First-principles data

Task: estimate the r2SCAN with HSE06 band edges result for an O vacancy in Pb2ZrTiO6 in P4mm (1b lattice site, (x, y, z) = (0.5, 0.5, 0.41), growth limit where this defect forms most easily) (remark: further charges may be stable).
Answer: formation energy at the VBM for charge state +2 -2.96 eV, formation energy at the VBM for charge state +1 0.04 eV and formation energy at the VBM for charge state 0 3.05 eV

Q: What does r2SCAN with HSE06 band edges give for a Li interstitial defect in Be2PN3 in Cmc21 (defect formation energy minimized over growth conditions) (remark: further charges may be stable)?
A: The formation energy at the VBM for charge state +1 is -0.68 eV and the formation energy at the VBM for charge state 0 is 4.52 eV.